Calculated properties

| Formula | Symmetry | System | Method | Remark | Result | experiment |
|---|---|---|---|---|---|---|
| stibioclaudetite (SbAsO3) | - | conduction-band electrons | HSE06 with spin–orbit coupling | - | peak relaxation-time-normalized power factor at 300 K 8.2 ×10¹⁰ W/(m K² s); peak relaxation-time-normalized power factor at 600 K 19 ×10¹⁰ W/(m K² s); peak relaxation-time-normalized power factor at 900 K 27 ×10¹⁰ W/(m K² s) | - |
| Ag2Ga2SeS3 | #5 | conduction-band electrons | r2SCAN with spin–orbit coupling | - | S (300 K, doping 1e+18 cm⁻³) -264 μV K⁻¹; S (300 K, doping 1e+19 cm⁻³) -101 μV K⁻¹; S (300 K, doping 1e+20 cm⁻³) -27 μV K⁻¹ | - |
| Ca2EuIrO6 | R-3 | - | r²SCAN | - | europium 5d occupation number per atom 1.2; mean energy of the filled europium 5d states measured from the Fermi level -3.93 eV; europium 4f occupation number per atom 6.4; mean energy of the filled europium 4f states measured from the Fermi level -0.82 eV; iridium 5d occupation number per atom 6.3; mean energy of the filled iridium 5d states measured from the Fermi level -4.78 eV | - |
| UNiRu2(112) | #123 | - | PET-MAD, on structures that it relaxed and DFT didn't | on (112), with the saddle 0.61 eV below the gas | dissociative adsorption barrier of gas-phase H2 (MLIP, on MLIP-relaxed structures) 0.00 eV | - |
| KScZr2O2N2 | #160 | - | r²SCAN | - | total magnetic moment per atom 0.00 μ_B/atom | - |
| HfTiO4 | I41md | - | r²SCAN | - | electron polaron coupling constant α 4.59; e⁻ polaron binding energy 389 meV; hole Fröhlich coupling constant 3.38; polaronic binding energy of a hole 281 meV; effective mass of the hole polaron 4.4 m₀; effective longitudinal optical phonon frequency 79 meV | - |
| K3Ho(PO4)2(10-1) | #11 | terminated by 3 O, with K beneath | r²SCAN | 4f levels left out | height of occupied surface states above the valence-band maximum (VBM) 0.25 eV; unoccupied surface-state position below the conduction band edge 1.18 eV; half the trace of the surface stress tensor (tensile positive) 1.1 N/m | - |
| BiSn4Te2Se | #10 | - | r2SCAN+rVV10 | - | tin 5p occupation number per atom 2.0; tellurium 5s occupation number per atom 1.8; mean energy of the filled tellurium 5s states measured from the Fermi level -11.48 eV; tellurium 5p occupation number per atom 4.3; mean energy of the filled tellurium 5p states measured from the Fermi level -3.03 eV; selenium 4p occupation number per atom 4.5 | - |
| ordered BiTe0.5S2.5 | #63 | - | HSE06 with spin–orbit coupling | - | undoped conductivity σ along lattice vector c divided by scattering time τ at 300 K 1.5e-05 ×10¹⁸ per Ω m s; undoped conductivity σ along lattice vector c divided by scattering time τ at 600 K 0.011 ×10¹⁸ per Ω m s; undoped conductivity σ along lattice vector c divided by scattering time τ at 900 K 0.11 ×10¹⁸ per Ω m s | - |
| Ag3Hg2In3Te8 | #81 | - | Boltzmann equation in r2SCAN+rVV10 | - | ratio of largest to smallest principal lattice thermal conductivity at 300 K from the phonon Boltzmann equation at the r²SCAN level 1.24; smallest eigenvalue of the κ_L tensor at 300 K (r2SCAN-BTE) 0.60 W/(m·K); average frequency-normalised phonon linewidth at 300 K (Boltzmann transport, r2SCAN) 5.53 %; isotropically averaged lattice contribution to the thermal conductivity at 300 K (vdW-corrected r2SCAN) 0.69 W/(m·K) | - |
| Sc4SbTe3S | #8 | - | HSE06 | - | electronic density of states near the Fermi level (within about 0.4 eV) 0.253 states/eV per atom; Sc4SbTe4–Sc4SbS4 mixing energy (C2/m endmembers as reference) 20.72 meV/atom | - |
| titania | #62 | - | HSE06 | - | computed E_g (direct) 3.80 eV; computed E_g (with SOC) 3.80 eV | TiO2 (anatase, I41/amd): smallest direct gap = 3.5 eV; TiO2 (phase not stated): band gap = 3.03 eV (0 K) |
| CaY2RhO6 | #14 | - | r²SCAN | has imaginary modes; without LO-TO splitting | highest-frequency Γ mode without LO–TO splitting 653 1/cm | - |
| selenium(VI) fluoride | #148 | - | r2SCAN+rVV10 | - | modulus of rigidity 7 GPa; modulus of elasticity in tension 18 GPa | - |
| Au3AsS3 | #161 | - | r²SCAN | - | bulk modulus B_0 35 GPa | - |
| La3ZnO6 | #36 | - | r²SCAN | - | total magnetic moment per atom 0.10 μ_B/atom | - |
| Pd3V2S8 | #164 | - | r2SCAN+rVV10 shifted to the HSE06 gap | - | computed energy difference ΔE (absorption onset minus band gap) 0.53 eV; direct absorption edge (α = 10 μm⁻¹) 2.33 eV; α_direct at λ = 589 nm 0.00 per μm; photovoltaic efficiency limit of a 0.5 μm film from direct optical transitions 12.5 % | - |
| Fm-3m CaO(100) on P63/mmc InGaO3(10-12) | - | - | r2SCAN+rVV10 | - | work of separation 1.35 J/m2; minimum interfacial distance 2.12 Å; interface dipole potential -2.79 eV | - |
| MgZrRu4 | F-43m | - | LDA | - | electronic density of states near the Fermi level (within about 0.2 eV) 1.111 states/eV per atom; G_H 48.63 GPa; modulus of elasticity (Hill average) 136.2 GPa; single-crystal elastic constant C11 262.5 GPa; single-crystal elastic constant C12 212.4 GPa; single-crystal elastic constant C44 75.66 GPa | - |
| AsPO5 | #15 | conduction-band electrons | HSE06 with spin–orbit coupling | - | peak relaxation-time-normalized power factor at 300 K 3.6 ×10¹⁰ W/(m K² s); peak relaxation-time-normalized power factor at 600 K 9.7 ×10¹⁰ W/(m K² s); peak relaxation-time-normalized power factor at 900 K 18 ×10¹⁰ W/(m K² s) | - |
| V5Fe6Ga | #71 | - | r²SCAN | - | saturation magnetic polarisation J_s 0.47 T; spin polarization at the Fermi level -13 % | - |
| Sc2CrAgC | P4/mmm | - | r²SCAN | - | formation energy from the elements -0.34 eV/atom | - |
| Cu2Ti3P6TeO24 | #146 | - | r²SCAN | - | convex hull distance ΔE_hull 62 meV/atom; cohesion energy 5.45 eV/atom; crystal density 3.51 g cm⁻³; formation energy with SOC -2.315 eV/atom | - |
| Cu2Ag2Zn | #139 | - | LAK | doubtful: it includes the strain energy of another functional's geometry | formation energy from the elements 0.06 eV/atom | - |
| Ba2RuPtP | #129 | - | r2SCAN+rVV10 | - | average interband ε₂ between 800 and 2500 nm 17 | - |
| perovskite copper(II) selenite | - | V_Cu^{0} center, Cu-rich regime | r²SCAN | - | formation energy 3.25 eV | - |
| Cs2Y7CBr18 | #148 | - | r2SCAN+rVV10 | - | C magnetic moment -0.06 μ_B | - |
| Mn7SiO12 | I41/acd | at 300 K | r2SCAN+U | - | phonon frequency at 50% of cumulative κ_lat (grain size 100 nm) 83 1/cm; phonon frequency at 90% of cumulative κ_lat (grain size 100 nm) 243 1/cm | - |
| VSe4 | #124 | - | MACE-MPA-0 (machine-learned potential) | - | lowest optical-branch frequency at the BZ center (negative for an imaginary mode) -112.1 1/cm | - |
| lithium nitrate | #167 | - | r²SCAN | - | highest polar LO phonon frequency 1501 1/cm | - |
| bismuth(III) arsenate | #141 | - | r²SCAN | - | electron effective mass 1.30 m₀ | - |
| diamond cubic elemental silicon | #227 | nearest-neighbor As_Si–C_Si pair | HSE06 | - | net magnetic moment of the defect with charge +1 0 μ_B; net magnetic moment of the defect with charge 0 1 μ_B; net magnetic moment of the defect with charge -1 0 μ_B | - |